When tetragonal NaTiH5 (sodium titanium hydride) (P4/n) is calculated with PBE, the volume is 8.1 Å³ per atom.
We ran PBE on hexagonal Ba3La2Ge3 (barium lanthanum germanide) (P63/mcm) and found that its volume is 35.3 Å³ per atom.
When trigonal Ga2AlN3 (gallium aluminum nitride) (P3m1) (+1% (0001) biaxial strain) is calculated with PBEsol, the volume is 11.3 Å³ per atom.
When NiAs-type ScTe (P63/mmc) is calculated with PBE, the volume is 25.7 Å³ per atom.
When trigonal Mg2Nb3B4O3 (P-3m1) is calculated with PBE, the volume is 9.8 Å³ per atom.
When orthorhombic intermetallic WMoIrAg (Pmm2) is calculated with PBE, the volume is 15.7 Å³ per atom.
We ran PET-OMAD-S (machine-learned potential) on Cu3Au-type Cu3Pt and found that its volume is 12.3 Å³ per atom.
We ran r²SCAN+rVV10 on tetragonal CsNaMoSe4 (cesium sodium molybdenum selenide) (I-4) and found that its volume is 33.2 Å³ per atom.